{"compound": "BaSn3Te4", "space_group": "Cmmm", "method": "HSE06+SOC", "undoped a-axis Seebeck coefficient at 300 K [μV/K]": -173, "undoped a-axis Seebeck coefficient at 600 K [μV/K]": -57, "undoped a-axis Seebeck coefficient at 900 K [μV/K]": -94, "Seebeck coefficient Sb of the undoped material at 300 K [μV/K]": 24, "Seebeck coefficient Sb of the undoped material at 600 K [μV/K]": -52, "Seebeck coefficient Sb of the undoped material at 900 K [μV/K]": -138}
{"compound": "tetragonal In2Se5", "space_group": "I4/m, no. 87", "system": "(101) surface plane, Se-terminated, with In, Se and Se beneath, from the bulk band edges", "method": "r2SCAN+rVV10", "surface ionisation energy [eV]": 5.86}
{"compound": "tetragonal PtCu4Zn5", "space_group": "P4/mmm, no. 123", "method": "r2SCAN", "mean atoms-in-molecules (AIM) basin volume for Pt [Å³]": 18.4, "mean atoms-in-molecules (AIM) basin volume for Cu [Å³]": 12.7, "mean atoms-in-molecules (AIM) basin volume for Zn [Å³]": 11.8}
{"compound": "hexagonal Ta2Nb4CN5", "space_group": "P-6m2, no. 187", "system": "P_N (site 1 of 3), site fraction 1/20", "method": "PBEsol", "near-Fermi-level density of states (DOS, window half-width ≈ 0.4 eV) [states/eV per atom]": 0.304}
{"compound": "CdO", "space_group": "Fm-3m", "system": "Cd vacancy", "method": "r2SCAN with HSE06 band edges", "zero-phonon line for hole capture in charge state +1 [eV]": 0.48, "classical hole capture barrier from the configuration coordinate diagram (initial charge +1) [eV]": 0.00}
{"compound": "SrRuO4", "space_group": "I41/amd", "method": "r2SCAN", "B/G": 3.52, "speed of longitudinal sound waves [km s⁻¹]": 4.60, "shear sound velocity [km s⁻¹]": 2.09, "Debye sound velocity vD [km s⁻¹]": 2.36, "characteristic Debye temperature Θ [K]": 275, "minimal lattice thermal conductivity (k_min) [W/(m·K)]": 0.75}
{"compound": "tetragonal ZrMoCr2C2", "space_group": "P4mm, no. 99", "method": "HSE06", "calculated energy gap [eV]": 0.00}
{"compound": "tetragonal Cu2MgGeSe4", "space_group": "I-42m, no. 121", "system": "(001) surface plane", "method": "HSE06, as a correction to r2SCAN+rVV10", "E_vac − E_VBM (HSE06) [eV]": 5.36, "surface hybrid-functional (HSE06) electron affinity at the most stable facet [eV]": 4.10}
{"compound": "tetragonal La5Cu4Ag", "space_group": "P4/mmm, no. 123", "method": "r2SCAN", "perceptual lightness L*": 77, "a* coordinate in CIELAB color space": -2, "b* (CIELAB color)": -1, "chroma (C*ab)": 2}
{"compound": "cubic Ni24Ir5", "space_group": "I-43m, no. 217", "method": "r2SCAN", "density [g/cm³]": 12.02, "energy above the convex hull of competing phases [meV atom⁻¹]": 77, "E_coh per atom [eV/atom]": 5.01, "DOS(EF) [per eV per atom]": 0.90}
{"compound": "monoclinic InCrGaF6", "space_group": "C2, no. 5", "method": "r2SCAN", "heat of formation [eV/atom]": -2.56}
{"compound": "Mg2Sb2O7", "space_group": "C2/m", "method": "optB88-vdW", "effective mass of electrons [m_0]": 0.31}